Formula & Space group & Functional & T$_{c}$ (μ* = 0.10) [K] & T$_{c}$ (μ* = 0.16) [K] \\
\hline
La$_{3}$Se$_{4}$ & I$\bar{4}$3d & r2SCAN & 14 & 11 \\
TlPt$_{5}$Si & P4/mmm & PBEsol + spin-orbit coupling & 0.28 & 0.00 \\
NbHf$_{2}$C$_{3}$ & P$\bar{3}$m1 & r2SCAN & 5.0 & 1.7 \\
PtLaSi$_{2}$ & Cmcm & r2SCAN & 0.43 & 0.00 \\